Calculated properties

PBEsol run on tetragonal AuAg2In (I-4m2, #119), substitutional Hg on the In site, 1-in-8 replacement finished: density of states within about 0.4 eV of the Fermi level = 0.303 states/eV per atom
PBEsol run on monoclinic Ti6Al3C2N (Cm, #8), (010)-plane biaxial strain: +2.4%, cell clamped out of plane finished: density of states within about 0.4 eV of the Fermi level = 0.463 states/eV per atom, energy relative to the unstrained cell = 16.66 meV/atom, mean in-plane stress, positive in tension = 7.875 GPa
LDA run on CoPdZn10 (C2/m) finished: density of states within about 0.4 eV of the Fermi level = 0.323 states/eV per atom